crystal, symmetry, functional, result
PaHIBr, R3m, r²SCAN+rVV10, Vzz at the H nucleus -0.43 ×10²¹ V/m²; electric field gradient asymmetry η at the hydrogen nucleus 0.00; H quadrupolar coupling magnitude 0.030 MHz; highest NQR transition frequency for H 0.022 MHz; Vzz at the I nucleus 6.26 ×10²¹ V/m²; electric field gradient asymmetry η at the iodine nucleus 0.00
GdFeGeO5, Pbam, r²SCAN+U, Vzz at the Ge nucleus 3.01 ×10²¹ V/m²; electric field gradient asymmetry η at the germanium nucleus 0.28; Ge quadrupolar coupling magnitude 14.3 MHz; highest NQR transition frequency for Ge 2.36 MHz
PtAgZn2, Pmmm, r2SCAN, Vzz at the Ag nucleus -4.70 ×10²¹ V/m²; electric field gradient asymmetry η at the silver nucleus 0.66; Vzz at the Zn nucleus -1.82 ×10²¹ V/m²; electric field gradient asymmetry η at the zinc nucleus 0.18; Zn quadrupolar coupling magnitude 5.35 MHz; highest NQR transition frequency for Zn 1.60 MHz
FrGa(SO4)2, P-3, r2SCAN, Vzz at the S nucleus -3.00 ×10²¹ V/m²; electric field gradient asymmetry η at the sulfur nucleus 0.00; S quadrupolar coupling magnitude 5.03 MHz; highest NQR transition frequency for S 2.52 MHz
KPuP2S7, P21/c, r2SCAN, Vzz at the K nucleus 0.31 ×10²¹ V/m²; electric field gradient asymmetry η at the potassium nucleus 0.55; K quadrupolar coupling magnitude 0.453 MHz; highest NQR transition frequency for K 0.238 MHz
PuRuB4, Pbam, r2SCAN, Vzz at the Ru nucleus 3.42 ×10²¹ V/m²; electric field gradient asymmetry η at the ruthenium nucleus 0.81; Ru quadrupolar coupling magnitude 38.0 MHz; highest NQR transition frequency for Ru 10.4 MHz
RhIrGe2, Pmn21, r2SCAN, Vzz at the Rh nucleus 7.45 ×10²¹ V/m²; electric field gradient asymmetry η at the rhodium nucleus 0.52
SrMg2InGa, I4mm, r2SCAN, Vzz at the Ga nucleus 1.00 ×10²¹ V/m²; electric field gradient asymmetry η at the gallium nucleus 0.00; Ga quadrupolar coupling magnitude 4.16 MHz; highest NQR transition frequency for Ga 2.08 MHz
HgReO4Cl, C2/m, r²SCAN+rVV10, Vzz at the Re nucleus 7.69 ×10²¹ V/m²; electric field gradient asymmetry η at the rhenium nucleus 0.09; Re quadrupolar coupling magnitude 361 MHz; highest NQR transition frequency for Re 108 MHz; Vzz at the Cl nucleus 23.7 ×10²¹ V/m²; electric field gradient asymmetry η at the chlorine nucleus 0.18
RhIrCu, P4/nmm, r2SCAN, Vzz at the Rh nucleus 0.93 ×10²¹ V/m²; electric field gradient asymmetry η at the rhodium nucleus 0.00; Vzz at the Cu nucleus 0.34 ×10²¹ V/m²; electric field gradient asymmetry η at the copper nucleus 0.00; Cu quadrupolar coupling magnitude 1.80 MHz; highest NQR transition frequency for Cu 0.901 MHz
Na2PtH2F8, C2/m, r2SCAN, Vzz at the Na nucleus -0.45 ×10²¹ V/m²; electric field gradient asymmetry η at the sodium nucleus 0.49; Na quadrupolar coupling magnitude 1.13 MHz; highest NQR transition frequency for Na 0.587 MHz; Vzz at the H nucleus 3.39 ×10²¹ V/m²; electric field gradient asymmetry η at the hydrogen nucleus 0.00
RbNa2LaCl6, R3, r²SCAN+rVV10, Vzz at the Rb nucleus 2.95 ×10²¹ V/m²; electric field gradient asymmetry η at the rubidium nucleus 0.00; Rb quadrupolar coupling magnitude 9.53 MHz; highest NQR transition frequency for Rb 4.76 MHz; Vzz at the La nucleus 2.61 ×10²¹ V/m²; electric field gradient asymmetry η at the lanthanum nucleus 0.00
NbNi7As2, I4/mmm, r2SCAN, Vzz at the Nb nucleus 1.39 ×10²¹ V/m²; electric field gradient asymmetry η at the niobium nucleus 0.00; Nb quadrupolar coupling magnitude 10.8 MHz; highest NQR transition frequency for Nb 1.80 MHz; Vzz at the As nucleus 2.79 ×10²¹ V/m²; electric field gradient asymmetry η at the arsenic nucleus 0.00
BaScAu2Sb2, P-3m1, r²SCAN+rVV10, Vzz at the Ba nucleus -1.74 ×10²¹ V/m²; electric field gradient asymmetry η at the barium nucleus 0.00; Ba quadrupolar coupling magnitude 9.91 MHz; highest NQR transition frequency for Ba 4.96 MHz; Vzz at the Sc nucleus 1.26 ×10²¹ V/m²; electric field gradient asymmetry η at the scandium nucleus 0.00
La2FeC2, C2/m, r2SCAN, Vzz at the Fe nucleus -8.68 ×10²¹ V/m²; electric field gradient asymmetry η at the iron nucleus 0.91
YNiPd2Ga4, R-3m, r2SCAN, Vzz at the Y nucleus 1.80 ×10²¹ V/m²; electric field gradient asymmetry η at the yttrium nucleus 0.00; Vzz at the Pd nucleus -1.27 ×10²¹ V/m²; electric field gradient asymmetry η at the palladium nucleus 0.00; Pd quadrupolar coupling magnitude 20.3 MHz; highest NQR transition frequency for Pd 6.09 MHz
K4FeSe4, P42/nmc, r²SCAN+rVV10, Vzz at the Se nucleus 17.6 ×10²¹ V/m²; electric field gradient asymmetry η at the selenium nucleus 0.41
SrAu10Ga2, Fmmm, r2SCAN, Vzz at the Sr nucleus 2.78 ×10²¹ V/m²; electric field gradient asymmetry η at the strontium nucleus 0.51; Sr quadrupolar coupling magnitude 20.5 MHz; highest NQR transition frequency for Sr 3.34 MHz; Vzz at the Ga nucleus 2.21 ×10²¹ V/m²; electric field gradient asymmetry η at the gallium nucleus 0.33
wurtzite beryllium selenide, -, r2SCAN, Vzz at the Be nucleus 0.009 ×10²¹ V/m²; electric field gradient asymmetry η at the beryllium nucleus 0.00; Be quadrupolar coupling magnitude 0.012 MHz; highest NQR transition frequency for Be 0.006 MHz; Vzz at the Se nucleus 0.99 ×10²¹ V/m²; electric field gradient asymmetry η at the selenium nucleus 0.00
SrAg3Bi2, C2/m, r²SCAN+rVV10, Vzz at the Sr nucleus 0.92 ×10²¹ V/m²; electric field gradient asymmetry η at the strontium nucleus 0.47; Sr quadrupolar coupling magnitude 6.78 MHz; highest NQR transition frequency for Sr 1.11 MHz
Tl3MnSc3S8, R-3m, r2SCAN, Vzz at the Sc nucleus 1.39 ×10²¹ V/m²; electric field gradient asymmetry η at the scandium nucleus 0.03; Sc quadrupolar coupling magnitude 7.42 MHz; highest NQR transition frequency for Sc 1.59 MHz
Sr7SnN6, Pbcn, r2SCAN, Vzz at the Sn nucleus 2.34 ×10²¹ V/m²; electric field gradient asymmetry η at the tin nucleus 0.10
Sn2SeS3, Cm, r²SCAN+rVV10, Vzz at the Se nucleus -5.36 ×10²¹ V/m²; electric field gradient asymmetry η at the selenium nucleus 0.41
MoPd4, I4/m, r2SCAN, Vzz at the Mo nucleus -1.72 ×10²¹ V/m²; electric field gradient asymmetry η at the molybdenum nucleus 0.00; Mo quadrupolar coupling magnitude 0.914 MHz; highest NQR transition frequency for Mo 0.274 MHz; Vzz at the Pd nucleus -4.61 ×10²¹ V/m²; electric field gradient asymmetry η at the palladium nucleus 0.28